V3Fe2 (P4/mmm, tetragonal) by r²SCAN → position of the reflectivity dip 520 nm, dip reflectance 50 %
D022 NbNi3 by r²SCAN → position of the reflectivity dip 400 nm, dip reflectance 59 %